{"compound": "Cs2H9Mg3Rb", "space_group": "R-3m, no. 166", "method": "MACE-MPA-0 (machine-learned potential)", "lowest zone-centre optic mode frequency (negative when imaginary) [cm⁻¹]": 59.37}
{"compound": "B4Co4Sr", "space_group": "P4_2/n, no. 86", "method": "r2SCAN", "remark": "metallic, and in good metals electrons carry most of the heat", "ratio of bulk to shear moduli (K/G)": 1.72, "longitudinal sound velocity [km/s]": 7.40, "transverse elastic wave velocity vt [km/s]": 4.24, "average elastic wave velocity vm [km/s]": 4.71, "Debye temperature (ΘD) [K]": 640, "minimum lattice thermal conductivity κ_min [W/mK]": 1.8}
{"compound": "Al4CuNiRh6", "space_group": "I4/mmm, no. 139", "system": "-2.25% biaxial strain in the (100) plane", "method": "PBEsol", "cell volume per atom [A^3/atom]": 12.5}
{"compound": "Co3Fe2Ir2", "space_group": "C2/m, no. 12", "system": "recoil-free γ-ray resonance absorption by iridium-193", "method": "r2SCAN", "δ(Ir) relative to metallic Ir [mm/s]": 0.74}
{"compound": "HgI4SnTl2", "space_group": "C2/m, no. 12", "method": "r2SCAN+D3(BJ)-ATM", "computed Eg^dir [eV]": 1.785}
{"compound": "AlCs2O12Te3", "space_group": "R-3m, no. 166", "method": "HSE06", "computed band-gap energy [eV]": 0.32}
{"compound": "FeGa2Se3S", "space_group": "P1", "method": "r2SCAN", "effective mass of electrons at an angle of 18° to [10−1] [m_e]": 1.4, "effective mass of electrons at an angle of 7° to the crystallographic a axis [m_e]": 2.9, "effective mass of electrons (3° from the normal to the a–c plane) [m_e]": 18}
{"compound": "Ti3Al0.75Ga0.25", "space_group": "P6_3/mmc, no. 194", "system": "chemically disordered alloy", "method": "r2SCAN", "alloy mixing energy E_mix [meV/atom]": 0.6, "regular solution parameter Ω [eV per shared site]": 0.013, "crystallographic density Dx [g/cm^3]": 4.57, "unit-cell volume increase over the Vegard value [%]": 0.0}